Calculated properties

With DFT-r2SCAN, we obtain for tetragonal Ti2FeIr2AuAl2 [P-4m2, No. 115] a ħω_p of 3.62 eV, a root-mean-square Fermi velocity of 3.91 ×10⁵ m/s, a bulk resistivity × electron mean free path of 15.6 ×10⁻¹⁶ Ω m², a lowest plasma frequency ωp of 3.43 eV, a maximum plasma frequency of 3.96 eV and a ρ0λ along the best axis of 13.5 ×10⁻¹⁶ Ω m². Calculations on orthorhombic Ag3AuTe2 [Ibam, No. 72] with r2SCAN+rVV10 yield a ħω_p of 0.85 eV, a root-mean-square Fermi velocity of 2.75 ×10⁵ m/s, a bulk resistivity × electron mean free path of 249 ×10⁻¹⁶ Ω m², a lowest plasma frequency ωp of 0.74 eV, a maximum plasma frequency of 0.93 eV and a ρ0λ along the best axis of 213 ×10⁻¹⁶ Ω m². Calculations on tetragonal Fe2RhPd [P4/mmm, No. 123] with DFT-r2SCAN yield a ħω_p of 5.81 eV, a root-mean-square Fermi velocity of 5.91 ×10⁵ m/s, a bulk resistivity × electron mean free path of 11.2 ×10⁻¹⁶ Ω m², a lowest plasma frequency ωp of 5.77 eV, a maximum plasma frequency of 5.89 eV and a ρ0λ along the best axis of 10.2 ×10⁻¹⁶ Ω m². With DFT-r2SCAN, we obtain for hexagonal SmRhIn [P-62m, No. 189] a ħω_p of 3.39 eV, a root-mean-square Fermi velocity of 3.83 ×10⁵ m/s, a bulk resistivity × electron mean free path of 17.8 ×10⁻¹⁶ Ω m², a lowest plasma frequency ωp of 2.85 eV, a maximum plasma frequency of 4.27 eV and a ρ0λ along the best axis of 11.3 ×10⁻¹⁶ Ω m². Calculations on orthorhombic Sc3Pt4Si4 [Immm, No. 71] with DFT-r2SCAN yield a ħω_p of 3.03 eV, a root-mean-square Fermi velocity of 4.28 ×10⁵ m/s, a bulk resistivity × electron mean free path of 25.5 ×10⁻¹⁶ Ω m², a lowest plasma frequency ωp of 2.20 eV, a maximum plasma frequency of 3.63 eV and a ρ0λ along the best axis of 19.2 ×10⁻¹⁶ Ω m². Calculations on tetragonal LaYMg [I4mm, No. 107] with DFT-r2SCAN yield a ħω_p of 2.69 eV, a root-mean-square Fermi velocity of 3.22 ×10⁵ m/s, a lowest plasma frequency ωp of 2.18 eV, a maximum plasma frequency of 2.92 eV and a ρ0λ along the best axis of 20.0 ×10⁻¹⁶ Ω m². With DFT-r2SCAN, we obtain for Sr3Al2Sn2 [Immm] a ħω_p of 2.30 eV, a root-mean-square Fermi velocity of 4.72 ×10⁵ m/s, a bulk resistivity × electron mean free path of 46.5 ×10⁻¹⁶ Ω m², a lowest plasma frequency ωp of 0.91 eV, a maximum plasma frequency of 2.82 eV and a ρ0λ along the best axis of 28.7 ×10⁻¹⁶ Ω m². Calculations on monoclinic Mg2Pd4Zn3 [C2/m, No. 12] with DFT-r2SCAN yield a ħω_p of 6.53 eV, a root-mean-square Fermi velocity of 9.45 ×10⁵ m/s, a bulk resistivity × electron mean free path of 11.4 ×10⁻¹⁶ Ω m², a lowest plasma frequency ωp of 5.11 eV, a maximum plasma frequency of 7.66 eV and a ρ0λ along the best axis of 8.66 ×10⁻¹⁶ Ω m².